{"compound": "ordered Cu2Sn0.5Ge0.5", "space_group": "Cmcm", "method": "r²SCAN", "calculated band gap [eV]": 0.0}
{"compound": "Ag2BaS2", "space_group": "I4/mmm", "method": "r²SCAN", "E_hull [meV per atom]": 44, "atomization energy per atom [eV/atom]": 3.77, "density ρ [g/cm3]": 6.09}
{"compound": "alpha-Ga2O3", "space_group": "R-3c", "system": "Pd substituting for Ga, 1 in 16", "method": "r²SCAN+D3(BJ)-ATM", "total spin magnetic moment of the cell [μB]": 1, "maximum atom-resolved spin moment [μB]": 0.602}
{"compound": "Sn2Te3", "space_group": "Pnma", "method": "SCAN", "remark": "doubtful: it includes the strain energy of another functional's geometry", "heat of formation [eV/atom]": -0.1}
{"compound": "Cu2HfS4Zn", "space_group": "I-42m", "method": "SevenNet-0 (machine-learned potential)", "minimum optical phonon frequency ω_min at the Γ point (imaginary modes negative) [cm-1]": 56.25}
{"compound": "B2Br8RbTl", "space_group": "R-3", "method": "r²SCAN+rVV10", "Bader volume averaged over Rb sites [Å^3]": 30.6, "Bader volume averaged over Tl sites [Å^3]": 31.6, "Bader volume averaged over B sites [Å^3]": 4.4, "Bader volume averaged over Br sites [Å^3]": 36.6}
{"compound": "AsCoTe", "space_group": "Pmn2_1", "method": "r²SCAN", "Co–As nearest-neighbor distance [Å]": 2.38, "Co–Te nearest-neighbor distance [Å]": 2.51}
{"compound": "monoclinic hafnium dioxide", "system": "Mg-for-Hf substitution next to a Sc-for-Hf substitution", "method": "HSE", "remark": "the host may rearrange around Mg_Hf–Sc_Hf(+1)", "(+/0) CTL above the VBM [eV]": 0.44, "(+/0) CTL below the CBM [eV]": 5.24}